{"formula": "ZrV5Au2", "sg": "P-4m2", "xc": "PBEsol", "cell volume [Å³]": 120.0, "number of atoms in the cell": 8, "volume per atom [Å³]": 15.00}
{"formula": "rhombohedral In2PSb", "sg": "#160", "xc": "LDA", "cell volume (hexagonal axes, 12 atoms) [Å³]": 350.1, "volume per atom [Å³]": 29.18}
{"formula": "monoclinic HfFe2LuO6", "sg": "#11", "xc": "r2SCAN+U", "cell volume [Å³]": 211.2, "number of atoms in the cell": 20}
{"formula": "MgNiTiO4", "sg": "Imma", "xc": "r2SCAN+U", "cell volume [Å³]": 297.6, "number of formula units Z": 4, "volume per atom [Å³]": 10.63}
{"formula": "hexagonal AlPtCa", "sg": "#189", "xc": "vdW-DF3-opt1", "cell volume [Å³]": 174.1, "number of formula units Z": 3}
{"formula": "CoPdGe2Si2", "sg": "R3m", "xc": "PBEsol", "cell volume (hexagonal axes, 18 atoms) [Å³]": 270.8, "volume per atom [Å³]": 15.04}
{"formula": "monoclinic CdAg2SiS3Te", "sg": "#8", "xc": "PET-OMat-S (machine-learned potential)", "cell volume [Å³]": 396.8, "number of atoms in the cell": 16}
{"formula": "tetragonal Co2GdGe2", "sg": "#139", "xc": "LDA+U", "remark": "not the ground state", "cell volume [Å³]": 151.7, "number of atoms in the cell": 10}
{"formula": "B2 CuPd", "sg": "Pm-3m", "xc": "rev-vdW-DF2", "cell volume [Å³]": 26.76, "number of atoms in the cell": 2, "volume per atom [Å³]": 13.38}
{"formula": "rhombohedral ScNaO2", "sg": "#160", "xc": "vdW-DF2", "cell volume (hexagonal axes) [Å³]": 152.5, "number of formula units Z": 3}
{"formula": "TlAsO2", "sg": "Cc", "xc": "r2SCAN+rVV10", "cell volume [Å³]": 293.1, "number of atoms in the cell": 16}
{"formula": "D022 Al3Zr", "sg": "#139", "xc": "HSE06", "cell volume [Å³]": 139.6, "number of formula units Z": 2}
{"formula": "hexagonal TaSnS2", "sg": "#194", "xc": "r2SCAN+rVV10", "cell volume [Å³]": 166.0, "number of atoms in the cell": 8}
{"formula": "FePt2Ni", "sg": "P4/mmm", "xc": "EAM (force field)", "cell volume [Å³]": 50.90, "number of atoms in the cell": 4}
{"formula": "tetragonal InCuLa2", "sg": "#123", "xc": "PBE", "cell volume [Å³]": 110.8, "number of atoms in the cell": 4}
{"formula": "tetragonal ScCuO2", "sg": "#123", "xc": "LDA", "cell volume [Å³]": 39.76, "number of atoms in the cell": 4}
{"formula": "Rh5Pt2Al6", "sg": "R-3m", "xc": "r2SCAN", "cell volume (hexagonal axes) [Å³]": 532.0, "number of formula units Z": 3}
{"formula": "Tl2SnCl6", "sg": "Fm-3m", "xc": "MACE-MPA-0 (machine-learned potential)", "cell volume (Z = 4) [Å³]": 1069}
{"formula": "monoclinic C8H10P2", "sg": "#14", "xc": "r2SCAN+D3(BJ)", "cell volume [Å³]": 439.7, "number of atoms in the cell": 40, "volume per atom [Å³]": 10.99}
{"formula": "tetragonal Cd4RbP3", "sg": "#123", "xc": "r2SCAN+rVV10", "cell volume (8 atoms) [Å³]": 199.0}
{"formula": "trigonal InScYN3", "sg": "#156", "xc": "LDA", "cell volume [Å³]": 74.25, "number of atoms in the cell": 6}
{"formula": "monoclinic NiGd2Ge2", "sg": "#12", "xc": "r2SCAN", "cell volume [Å³]": 403.6, "number of formula units Z": 4, "volume per atom [Å³]": 20.18}
{"formula": "cubic Pd2P", "sg": "#225", "xc": "OFR2", "cell volume (Z = 4) [Å³]": 182.4}
{"formula": "Ba2PdZn4Ga3", "sg": "P-4m2", "xc": "r2SCAN", "cell volume (Z = 1) [Å³]": 217.0, "volume per atom [Å³]": 21.70}